* Ti3Mo3IrCu (R3): r²SCAN cell volume (hexagonal axes, Z = 3) 361.9 Å³
* WTaRu6 (P-6m2): HSEsol unit cell volume (Z = 1) 110.5 Å³
* Ca2La2Mg3 (Cmmm): r²SCAN cell volume V (Z = 2) 477.8 Å³
* tetragonal AgCa4O5 (I4/m): r²SCAN unit-cell volume 270.0 Å³, number of atoms in the cell 20